Calculated properties

Compound	Symmetry	Case	Theory	Remark	Result
baddeleyite-type HfO2	-	complex formed by a N interstitial and a Nb substitutional on Hf	r²SCAN	Nb_Hf–N_i can rearrange into a lower defect	metastable (+/2+) level relative to the valence band maximum 1.48 eV; metastable (0/+) level relative to the valence band maximum 1.37 eV; metastable (-/0) level relative to the valence band maximum 3.21 eV
bixbyite Y2O3	-	complex formed by a Si substitutional on Y and a Si substitutional on Y	r²SCAN	the host may rearrange around Si_Y–Si_Y(-2)	metastable (2-/-) level relative to the valence band maximum 4.07 eV
diamond cubic Si	Fd-3m	complex formed by a Cl interstitial and substitutional Bi	r²SCAN	-	metastable (0/+) level relative to the valence band maximum 0.26 eV
hafnium zirconium oxide HfZrO4	Pc	complex formed by a H interstitial and a Mg substitutional on Hf, alloy in an ordered configuration	r²SCAN	-	metastable (-/0) level relative to the valence band maximum 0.19 eV; metastable (3-/2-) level relative to the valence band maximum 2.50 eV
m-ZrO2	-	complex formed by a F interstitial and a C substitutional on O	HSE06	C_O–F_i(0) can rearrange into a lower defect; the host may rearrange around C_O–F_i(0); C_O–F_i can rearrange into a lower defect	metastable (0/+) level relative to the valence band maximum 2.79 eV; metastable (0/+) level's depth below the conduction band minimum 2.41 eV
beta-Si3N4	P63/m	vacancy of N next to interstitial H	HSE06	the host may rearrange around v_N–H_i(0)	metastable (0/+) level relative to the valence band maximum 1.01 eV; metastable (0/+) level's depth below the conduction band minimum 4.76 eV; metastable (-/0) level relative to the valence band maximum 4.73 eV; metastable (-/0) level's depth below the conduction band minimum 1.05 eV
sinoite (Si2N2O)	-	complex formed by a N-on-O antisite and a F substitutional on O	HSE06	F_O–N_O(-2) has rearranged away from the named sites	metastable (2-/-) level relative to the valence band maximum 3.66 eV; metastable (2-/-) level's depth below the conduction band minimum 2.95 eV
beta-Ga2O3	-	complex formed by a S substitutional on O and a Be substitutional on Ga	HSE06	-	metastable (2+/3+) level relative to the valence band maximum 2.39 eV; metastable (2+/3+) level's depth below the conduction band minimum 1.79 eV; metastable (+/2+) level relative to the valence band maximum 1.17 eV; metastable (+/2+) level's depth below the conduction band minimum 3.02 eV; metastable (0/+) level relative to the valence band maximum 2.23 eV; metastable (0/+) level's depth below the conduction band minimum 1.95 eV
wurtzite ZnO	P63mc	N on O's site	PBE0	-	metastable (+/2+) level relative to the valence band maximum 0.70 eV; metastable (0/+) level relative to the valence band maximum 0.72 eV
c-In2O3	-	complex formed by a N substitutional on O and a Mg substitutional on In	PBE0	-	metastable (2+/3+) level relative to the valence band maximum 1.38 eV
w-AlN	-	complex formed by interstitial N and interstitial N	r²SCAN	the host may rearrange around N_i–N_i(-4); N_i–N_i(-4) may not be converged	metastable (4-/3-) level relative to the valence band maximum 4.01 eV
α-GaN	-	complex formed by a Li substitutional on Ga and an As substitutional on N	r²SCAN	As_N–Li_Ga(+4) can rearrange into a lower defect; As_N–Li_Ga(+4) may not be converged; As_N–Li_Ga can rearrange into a lower defect; a lower state of As_N–Li_Ga(+4) may be missing	metastable (3+/4+) level relative to the valence band maximum -0.18 eV
hexagonal La2O3	P-3m1	complex formed by interstitial O and a Ge substitutional on La	HSE06	some electrons of Ge_La–O_i(-5) may be the host's own; the host may rearrange around Ge_La–O_i(-5)	metastable (5-/4-) level relative to the valence band maximum 4.32 eV; metastable (5-/4-) level's depth below the conduction band minimum 0.99 eV
alpha-quartz SiO2	P3221	Al on Si's site next to interstitial K	HSE06	the host may rearrange around Al_Si–K_i(-2); some electrons of Al_Si–K_i(-2) may be the host's own	metastable (2-/-) level relative to the valence band maximum 5.90 eV; metastable (2-/-) level's depth below the conduction band minimum 1.89 eV
4H-SiC	P63mc	As on Si's site next to interstitial O	HSE06	-	metastable (0/+) level relative to the valence band maximum 3.00 eV; metastable (0/+) level's depth below the conduction band minimum 0.14 eV; metastable (-/0) level relative to the valence band maximum 1.34 eV; metastable (-/0) level's depth below the conduction band minimum 1.80 eV
rhombohedral perovskite LaAlO3	-	oxygen–aluminum divacancy	r²SCAN	the host may rearrange around v_Al–v_O(+1); a level of v_Al–v_O may be missing	metastable (0/+) level relative to the valence band maximum 0.19 eV